plutonium hexaboride (PuB6) (space group Pm-3m); DFT (r2SCAN); NN B–B separation 1.64 Å; shortest Pu–B bond length 3.02 Å
CrSmS3 (space group Pnma), T = 600 K; DFT (r2SCAN); median mean free path of heat carriers 15 nm; median group velocity vg of the heat carriers 2.7 km/s; thermal-conductivity-weighted median phonon lifetime 4.6 ps
silver metaphosphate (AgPO3) (space group P2_1/c), hydrogen in an interstitial position, under the most favorable growth conditions for the defect; r2SCAN with HSE06 band edges; energy of formation for net charge +1 with the electron chemical potential at the VBM -0.88 eV; energy of formation for net charge -1 with the electron chemical potential at the VBM 4.49 eV
CdHgO2 (space group C2/m); DFT (r2SCAN); average on-site IFC (Hg) 246 N/m; average on-site IFC (Cd) 136 N/m; average on-site IFC (O) 170 N/m
Ir2B3 (space group P6_3/mmc); DFT (r2SCAN); formation energy per atom -0.15 eV atom⁻¹
InAg4Y5 (space group P4/mmm); DFT (r2SCAN); Y 4d partial density of states at the Fermi level per eV per Y atom 0.91; Ag 4d partial density of states at the Fermi level per eV per Ag atom 0.063; In 5s partial density of states at the Fermi level per eV per In atom 0.021; In 5p partial density of states at the Fermi level per eV per In atom 0.38
Mg2Pt5Ge (space group Pbam); DFT (r2SCAN); formation energy per atom -0.74 eV atom⁻¹
AmFe2Ra3O9 (space group P-3m1); r2SCAN+U; average net Bader charge per Ra atom 1.62 e; average net Bader charge per Fe atom 1.88 e; average net Bader charge per Am atom 2.41 e; average net Bader charge per O atom -1.23 e
skutterudite Sn3Co2Se3; r2SCAN shifted to the HSE06 gap; zero-frequency electronic refractive index 4.04; ion-clamped dielectric constant 16.3; RI at 589 nm 5.19; Δn (long-wavelength limit) 0.068; double refraction for 589 nm light 0.231; E_onset (direct absorption, α = 1/μm) 1.23 eV
Hf2CuSb3 (space group P-4m2); DFT (r2SCAN); free-carrier plasma frequency 3.86 eV; root mean square (RMS) electron velocity on the Fermi surface 4.99 ×10⁵ m/s; resistivity–mean free path product (ρλ) 18.8 ×10⁻¹⁶ Ω m²; lowest free-carrier plasma energy 2.19 eV; maximum Drude plasma frequency 4.47 eV; product of resistivity and electron mean free path along the most favourable axis 15.0 ×10⁻¹⁶ Ω m²
In4CdRh6Mn (space group Cmmm); DFT-PBEsol; atomic volume 15.7 Å3/atom
PbCaN2 (space group I-42d); DFT-PBEsol; wavenumber of the lowest-lying optical phonon at the Brillouin zone centre (negative if imaginary) 122.0 cm^-1
I4/mmm Hf3Te2(001) on a Fm-3m NaCl(100) substrate; r2SCAN+rVV10 with HSE06 band edges (remark: this method failed a lab check: a barrier's change between two metals on one substrate); n-SBH 3.19 eV; p-SBH 3.49 eV
RuTaZr (space group Cmcm); DFT (r2SCAN); formation energy per atom -0.46 eV atom⁻¹
Rh6Ni2Nb (space group C2/m); DFT (r2SCAN); shortest Nb–Rh bond length 2.62 Å; shortest Ni–Rh bond length 2.63 Å
CsAuCdSe2 (space group Cmme), +0.75% biaxial strain in the (001) plane; PBEsol+D3; calculated minimum vertical band gap 1.888 eV
C7H14N2O4 (space group P-1), substitutional fluorine on the oxygen site, 2i, frac. coords. 0.37 0.53 0.31, atomic μ fixed by the host's decomposition phases; r2SCAN+rVV10 with HSE06 band edges; formation energy with the Fermi level at midgap 1.02 eV
SnRuSc (space group P4/nmm), 119Sn Mössbauer spectrum; DFT (r2SCAN); Sn Mössbauer shift δ (w.r.t. CaSnO3 or SnO2) 1.71 mm/s; quadrupolar splitting for Sn 0.37 mm/s; Vzz at the Sn nucleus -4.52 ×10²¹ V/m²; EFG asymmetry parameter η at the Sn site 0.00
ZnAuAgCu (space group I-4m2); DFT (r2SCAN); average Bader volume of Cu 12.0 Å3; average Bader volume of Ag 16.2 Å3; average Bader volume of Au 19.9 Å3; average Bader volume of Zn 11.8 Å3
Zr3Mn on top of ZrO2; r2SCAN with HSE06 band edges (remark: a learned potential made the glass; doubtful); p-SBH 4.23 eV
U2NpN6 (space group C2/m); DFT (r2SCAN); E_hull 59 meV atom⁻¹; cohesive energy per atom 6.31 eV atom⁻¹; mass per unit volume 12.08 g/cm3; ΔEf with SOC -1.479 eV atom⁻¹
Ni5Mg7La (space group Imm2); DFT (r2SCAN); optical reflectivity R at 450 nm 55 %; optical reflectivity R at 550 nm 55 %; optical reflectivity R at 633 nm 60 %; optical reflectivity R at 650 nm 61 %
interface of β-Ga2O3 with β-AlGaO3, strained to β-AlGaO3 (010); a dielectric-dependent hybrid + SOC; conduction band offset ΔEc (positive if lower in the first layer) 1.153 eV; calculated band gap of the first layer 5.234 eV; calculated band gap of the second layer 6.405 eV
Mg2Cd2Se3Te (space group C2), Cu substituting for Cd, 8.33% Cu; r2SCAN+rVV10; total spin magnetic moment of the cell 1 μ_B; largest atomic spin magnetic moment 0.346 μ_B